Simulation summary

According to r2SCAN with spin–orbit coupling, Bi2Te3 (Fmm2) (remark: The undoped crystal's own electrons and holes change the coefficient by 10 μV/K or more up to 10¹⁹ per cm³ at 300 K, up to 10²⁰ at 600 K and up to 10²⁰ at 900 K, and the second set's often at heavier doping and lower temperature too. Those values, of which some even have their sign reversed, hang on the gap, and on giving electrons and holes the same relaxation time. r2SCAN usually makes a gap too narrow. HSE06 gives these bands a gap of 0.17 eV) has a thermopower S (undoped, c direction, 300 K) of -196 μV K⁻¹, a thermopower S (undoped, c direction, 600 K) of -105 μV K⁻¹ and a thermopower S (undoped, c direction, 900 K) of -71 μV K⁻¹.

According to r2SCAN meta-GGA, CaCu2GeS4 (I-42m) has a static dielectric constant ε_0 of 9.9.